DFT results

[r2SCAN] PbZrO3 (PZO) (Pba2): B/G ratio = 2.12, longitudinal sound velocity = 5.03 km/s, transverse sound velocity = 2.70 km/s, average sound velocity = 3.02 km/s, θ_D = 367 K, minimum lattice thermal conductivity κ_min = 0.97 W/(m K)
[LDA] Mo3C2 (C2/m): enthalpy of formation = -0.12 eV atom⁻¹; vs experiment: Mo3C2 (phase not stated): formation enthalpy -64 kJ/mol